orthorhombic MgZn2Se3 in Imm2, light: 450, lifetime: 1, gap: G0W0, bands: semilocal
functional: AMSET (on r²SCAN's bands)
electron mobility in the cell: 296.2 cm2/V·s
hole mobility in the cell: 31.1 cm2/V·s